Calculations on tetragonal thallium monoselenide [#140] with r2SCAN+rVV10 yield an electric field gradient V_zz at Se of -24.7 ×10²¹ V/m² and an EFG asymmetry parameter η at the Se site of 0.41. With r2SCAN+rVV10, we obtain for CaYAgTe3 [Pnma] an electric field gradient V_zz at Y of -1.48 ×10²¹ V/m² and an EFG asymmetry parameter η at the Y site of 0.57. Calculations on HfW2Mn9 [R-3m] with r²SCAN yield an electric field gradient V_zz at Hf of -9.36 ×10²¹ V/m², an EFG asymmetry parameter η at the Hf site of 0.81, a size of the Hf NMR quadrupolar coupling C_Q of 763 MHz, a highest NQR transition frequency for Hf of 152 MHz, an electric field gradient V_zz at W of 2.14 ×10²¹ V/m² and an EFG asymmetry parameter η at the W site of 0.43. With r2SCAN+U+rVV10, we obtain for tetragonal KLiFeBr₄ [#82] an electric field gradient V_zz at K of 1.00 ×10²¹ V/m², an EFG asymmetry parameter η at the K site of 0.00, a size of the K NMR quadrupolar coupling C_Q of 1.46 MHz, a highest NQR transition frequency for K of 0.728 MHz, an electric field gradient V_zz at Li of 0.049 ×10²¹ V/m² and an EFG asymmetry parameter η at the Li site of 0.00. With r²SCAN, we obtain for orthorhombic SrY₅Zn₆ [#65] an electric field gradient V_zz at Sr of 0.89 ×10²¹ V/m², an EFG asymmetry parameter η at the Sr site of 0.74, a size of the Sr NMR quadrupolar coupling C_Q of 6.59 MHz and a highest NQR transition frequency for Sr of 1.05 MHz. With r²SCAN, we obtain for TiTaGaN [P-6m2] an electric field gradient V_zz at Ti of 0.97 ×10²¹ V/m², an EFG asymmetry parameter η at the Ti site of 0.00, a size of the Ti NMR quadrupolar coupling C_Q of 5.82 MHz, a highest NQR transition frequency for Ti of 1.25 MHz, an electric field gradient V_zz at Ta of 9.77 ×10²¹ V/m² and an EFG asymmetry parameter η at the Ta site of 0.00. With r²SCAN, we obtain for Cu3Ti(PO4)4 [Pm] an electric field gradient V_zz at Ti of 7.02 ×10²¹ V/m², an EFG asymmetry parameter η at the Ti site of 0.08, a size of the Ti NMR quadrupolar coupling C_Q of 41.9 MHz and a highest NQR transition frequency for Ti of 8.98 MHz. With r²SCAN, we obtain for monoclinic Li₃YPu₂S₆ [#12] an electric field gradient V_zz at Y of 1.22 ×10²¹ V/m² and an EFG asymmetry parameter η at the Y site of 0.02. Calculations on tetragonal La₃RuPd₂ [#123] with r²SCAN yield an electric field gradient V_zz at Ru of 2.14 ×10²¹ V/m², an EFG asymmetry parameter η at the Ru site of 0.00, a size of the Ru NMR quadrupolar coupling C_Q of 23.8 MHz and a highest NQR transition frequency for Ru of 7.15 MHz. Calculations on tetragonal Ba₂CdZnAs₂F₂ [#115] with r²SCAN yield an electric field gradient V_zz at Ba of 2.67 ×10²¹ V/m², an EFG asymmetry parameter η at the Ba site of 0.02, a size of the Ba NMR quadrupolar coupling C_Q of 15.3 MHz, a highest NQR transition frequency for Ba of 7.63 MHz, an electric field gradient V_zz at Cd of -1.26 ×10²¹ V/m² and an EFG asymmetry parameter η at the Cd site of 0.00. Calculations on tetragonal NbFePd₁₄ [#123] with r²SCAN yield an electric field gradient V_zz at Nb of -1.82 ×10²¹ V/m², an EFG asymmetry parameter η at the Nb site of 0.00, a size of the Nb NMR quadrupolar coupling C_Q of 14.1 MHz, a highest NQR transition frequency for Nb of 2.35 MHz, an electric field gradient V_zz at Fe of -2.47 ×10²¹ V/m² and an EFG asymmetry parameter η at the Fe site of 0.00. With r2SCAN+rVV10, we obtain for monoclinic BaCuNpSe₃ [#11] an electric field gradient V_zz at Ba of 2.54 ×10²¹ V/m², an EFG asymmetry parameter η at the Ba site of 0.62, a size of the Ba NMR quadrupolar coupling C_Q of 14.5 MHz, a highest NQR transition frequency for Ba of 7.69 MHz, an electric field gradient V_zz at Cu of -1.38 ×10²¹ V/m² and an EFG asymmetry parameter η at the Cu site of 0.45. Calculations on orthorhombic Sc₅Pd₂Al₄ [#55] with r²SCAN yield an electric field gradient V_zz at Pd of 13.0 ×10²¹ V/m², an EFG asymmetry parameter η at the Pd site of 0.44, a size of the Pd NMR quadrupolar coupling C_Q of 207 MHz and a highest NQR transition frequency for Pd of 60.0 MHz. With r2SCAN+rVV10, we obtain for tetragonal Ru(CO)₆(BF₄)₂ [#87] an electric field gradient V_zz at Ru of 0.43 ×10²¹ V/m², an EFG asymmetry parameter η at the Ru site of 0.00, a size of the Ru NMR quadrupolar coupling C_Q of 4.74 MHz, a highest NQR transition frequency for Ru of 1.42 MHz, an electric field gradient V_zz at B of 0.009 ×10²¹ V/m² and an EFG asymmetry parameter η at the B site of 0.00. With r²SCAN, we obtain for hexagonal Ba₄CaAl₅Sn [#187] an electric field gradient V_zz at Ca of -0.86 ×10²¹ V/m², an EFG asymmetry parameter η at the Ca site of 0.00, a size of the Ca NMR quadrupolar coupling C_Q of 0.851 MHz, a highest NQR transition frequency for Ca of 0.182 MHz, an electric field gradient V_zz at Sn of -3.77 ×10²¹ V/m² and an EFG asymmetry parameter η at the Sn site of 0.00. Calculations on orthorhombic CsKSnO₃ [#63] with r²SCAN yield an electric field gradient V_zz at Cs of 13.5 ×10²¹ V/m², an EFG asymmetry parameter η at the Cs site of 0.51, a size of the Cs NMR quadrupolar coupling C_Q of 1.12 MHz, a highest NQR transition frequency for Cs of 0.234 MHz, an electric field gradient V_zz at K of -1.92 ×10²¹ V/m² and an EFG asymmetry parameter η at the K site of 0.97. Calculations on Sc5In2Ga2 [Cmce] with r²SCAN yield an electric field gradient V_zz at In of 14.0 ×10²¹ V/m², an EFG asymmetry parameter η at the In site of 0.33, a size of the In NMR quadrupolar coupling C_Q of 261 MHz, a highest NQR transition frequency for In of 43.2 MHz, an electric field gradient V_zz at Ga of 2.65 ×10²¹ V/m² and an EFG asymmetry parameter η at the Ga site of 0.84. With r²SCAN, we obtain for Mn3Sn2Ge [P6/mmm] an electric field gradient V_zz at Mn of -7.45 ×10²¹ V/m², an EFG asymmetry parameter η at the Mn site of 0.73, a size of the Mn NMR quadrupolar coupling C_Q of 59.4 MHz, a highest NQR transition frequency for Mn of 16.5 MHz, an electric field gradient V_zz at Sn of -23.1 ×10²¹ V/m² and an EFG asymmetry parameter η at the Sn site of 0.00. With r²SCAN, we obtain for monoclinic NaTiF₅ [#15] an electric field gradient V_zz at Na of -1.00 ×10²¹ V/m², an EFG asymmetry parameter η at the Na site of 0.89, a size of the Na NMR quadrupolar coupling C_Q of 2.50 MHz, a highest NQR transition frequency for Na of 1.41 MHz, an electric field gradient V_zz at Ti of 9.02 ×10²¹ V/m² and an EFG asymmetry parameter η at the Ti site of 0.28. Calculations on tetragonal La₂MgAu₄Si₃ [#115] with r²SCAN yield an electric field gradient V_zz at La of 6.88 ×10²¹ V/m², an EFG asymmetry parameter η at the La site of 0.88, a size of the La NMR quadrupolar coupling C_Q of 34.3 MHz, a highest NQR transition frequency for La of 6.74 MHz, an electric field gradient V_zz at Mg of -0.73 ×10²¹ V/m² and an EFG asymmetry parameter η at the Mg site of 0.00. With r2SCAN+rVV10, we obtain for trigonal BaSr₃Cu₄ [#156] an electric field gradient V_zz at Ba of -7.17 ×10²¹ V/m², an EFG asymmetry parameter η at the Ba site of 0.00, a size of the Ba NMR quadrupolar coupling C_Q of 40.9 MHz and a highest NQR transition frequency for Ba of 20.5 MHz. Calculations on monoclinic KTl₂SnBr₆ [#14] with r2SCAN+rVV10 yield an electric field gradient V_zz at Sn of 0.73 ×10²¹ V/m² and an EFG asymmetry parameter η at the Sn site of 0.55. With r²SCAN, we obtain for tetragonal Mn₂FeNiN [#123] an electric field gradient V_zz at Ni of -2.42 ×10²¹ V/m², an EFG asymmetry parameter η at the Ni site of 0.00, a size of the Ni NMR quadrupolar coupling C_Q of 9.48 MHz, a highest NQR transition frequency for Ni of 4.74 MHz, an electric field gradient V_zz at N of 0.20 ×10²¹ V/m² and an EFG asymmetry parameter η at the N site of 0.00. Calculations on monoclinic TlSnBrF₂ [#11] with r2SCAN+rVV10 yield an electric field gradient V_zz at Tl of -5.69 ×10²¹ V/m², an EFG asymmetry parameter η at the Tl site of 0.03, an electric field gradient V_zz at Sn of -25.1 ×10²¹ V/m², an EFG asymmetry parameter η at the Sn site of 0.21, an electric field gradient V_zz at Br of 5.45 ×10²¹ V/m² and an EFG asymmetry parameter η at the Br site of 0.12. Calculations on LiPbAcTe3 [P21/m] with r2SCAN+rVV10 yield an electric field gradient V_zz at Ac of 10.4 ×10²¹ V/m² and an EFG asymmetry parameter η at the Ac site of 0.80. With r2SCAN+U+rVV10, we obtain for Rb2CrI6 [Fm-3m] an electric field gradient V_zz at Rb of 0.00 ×10²¹ V/m², an electric field gradient V_zz at Cr of 0.00 ×10²¹ V/m², an electric field gradient V_zz at I of 21.8 ×10²¹ V/m², an EFG asymmetry parameter η at the I site of 0.00, a size of the I NMR quadrupolar coupling C_Q of 363 MHz and a highest NQR transition frequency for I of 109 MHz. With r2SCAN+rVV10, we obtain for rhombohedral RaSr₄Cl₁₀ [#166] an electric field gradient V_zz at Ra of 1.15 ×10²¹ V/m² and an EFG asymmetry parameter η at the Ra site of 0.00. With r²SCAN, we obtain for orthorhombic Rb₂Co₃S₄ [#72] an electric field gradient V_zz at Rb of -2.32 ×10²¹ V/m², an EFG asymmetry parameter η at the Rb site of 0.52, a size of the Rb NMR quadrupolar coupling C_Q of 7.48 MHz, a highest NQR transition frequency for Rb of 3.90 MHz, an electric field gradient V_zz at S of -3.18 ×10²¹ V/m² and an EFG asymmetry parameter η at the S site of 0.28. With r²SCAN, we obtain for Sc4PdGa3 [Pmm2] an electric field gradient V_zz at Pd of 7.12 ×10²¹ V/m², an EFG asymmetry parameter η at the Pd site of 0.04, a size of the Pd NMR quadrupolar coupling C_Q of 114 MHz and a highest NQR transition frequency for Pd of 34.1 MHz. With r2SCAN+rVV10, we obtain for orthorhombic SrAl₂Te₄ [#66] an electric field gradient V_zz at Sr of 2.04 ×10²¹ V/m², an EFG asymmetry parameter η at the Sr site of 0.55, a size of the Sr NMR quadrupolar coupling C_Q of 15.0 MHz, a highest NQR transition frequency for Sr of 2.44 MHz, an electric field gradient V_zz at Al of -0.39 ×10²¹ V/m² and an EFG asymmetry parameter η at the Al site of 0.47. With r²SCAN, we obtain for CaAg2SiS4 [I222] an electric field gradient V_zz at Ag of 13.9 ×10²¹ V/m², an EFG asymmetry parameter η at the Ag site of 0.66, an electric field gradient V_zz at Ca of -3.12 ×10²¹ V/m², an EFG asymmetry parameter η at the Ca site of 0.05, a size of the Ca NMR quadrupolar coupling C_Q of 3.07 MHz and a highest NQR transition frequency for Ca of 0.659 MHz. With r2SCAN+rVV10, we obtain for rhombohedral RbK₂AcI₆ [#146] an electric field gradient V_zz at Rb of 1.48 ×10²¹ V/m², an EFG asymmetry parameter η at the Rb site of 0.00, a size of the Rb NMR quadrupolar coupling C_Q of 4.78 MHz, a highest NQR transition frequency for Rb of 2.39 MHz, an electric field gradient V_zz at Ac of -1.19 ×10²¹ V/m² and an EFG asymmetry parameter η at the Ac site of 0.00.